Within DFT-PBE, intermetallic MnFeCo in No. 42 (remark: another spin order may be lower) is found to have a magnetic moment of 5.87 μB per formula unit.
KIn5Te6 (potassium indium telluride) in No. 164 was studied in r²SCAN+rVV10, where its magnetic moment equals 0.00 μB per formula unit.
CuAu2TaSe4 (copper gold tantalum selenide) in No. 111 was studied in DFT-PBE, where its magnetic moment equals 0.00 μB per formula unit.
Ca2MoInN (calcium molybdenum indium nitride) in No. 123 was studied in mBEEF (remark: doubtful: the cell isn't fully relaxed; another spin order may be lower), where its magnetic moment equals 1.91 μB per formula unit.
Rb4V2O7 (rubidium vanadium oxide) in No. 164 was studied in DFT-r2SCAN, where its magnetic moment equals 0.00 μB per formula unit.
Cd3SnSF6 in Pc was studied in r²SCAN+rVV10, where its magnetic moment equals 0.00 μB per formula unit.
ScFe2CoC in P4/mmm was studied in HLE17, where its magnetic moment equals 4.95 μB per formula unit.
VMn6SbO12 in No. 12 was studied in PBE+U (remark: another spin order may be lower), where its magnetic moment equals 26.0 μB per formula unit.
Within DFT-r2SCAN, BaSi2As2 in P42mc is found to have a magnetic moment of 0.00 μB per formula unit.
RbNaPu2Br8 in P2/m was studied in r²SCAN+rVV10, where its magnetic moment equals 0.00 μB per formula unit.
Within DFT-r2SCAN, Cd3Ga2Si2P4S4 in No. 81 is found to have a magnetic moment of 0.00 μB per formula unit.
rock-salt MgSe in Fm-3m was studied in HSEsol, where its magnetic moment equals 0.00 μB per formula unit.
Within DFT-r2SCAN, Be13Sb in Fm-3c is found to have a magnetic moment of 0.00 μB per formula unit.
CoFBr in No. 11 was studied in DFT-HSE06 (remark: another spin order may be lower), where its magnetic moment equals 3.0 μB per formula unit.
Within r²SCAN+U+rVV10, MnFe2O4 (manganese ferrite) in No. 156 is found to have a magnetic moment of 0.00 μB per formula unit.
BaPt3Se4 (barium platinum selenide) in No. 83 was studied in DFT-r2SCAN, where its magnetic moment equals 0.00 μB per formula unit.
KCuSe in P63/mmc was studied in optB86b-vdW, where its magnetic moment equals 0.00 μB per formula unit.
GdAgSi in P-62m was studied in DFT-PBEsol (remark: other calculations of this phase find no net moment), where its magnetic moment equals 7.04 μB per formula unit.
Within DFT-HSE06, SrFe2ZrO6 in P4/mmm (remark: another spin order may be lower) is found to have a magnetic moment of 9.98 μB per formula unit.
Pt3Ni3Zn2 in Pmmm was studied in DFT-r2SCAN (remark: another spin order may be lower), where its magnetic moment equals 2.59 μB per formula unit.
Within DFT-r2SCAN, CaRu4B4 (calcium ruthenium boride) in No. 86 is found to have a magnetic moment of 0.00 μB per formula unit.
Within HSE06+D3, K3Mo10O30 (potassium molybdenum oxide) in No. 12 is found to have a magnetic moment of 1.06 μB per formula unit.
BaYCu2O5 (barium yttrium copper oxide) in No. 63 was studied in DFT-r2SCAN, where its magnetic moment equals 0.00 μB per formula unit.
Within DFT-PBEsol, Zr2FeIr2CoGa2 in No. 115 (remark: another spin order may be lower) is found to have a magnetic moment of 0.77 μB per formula unit.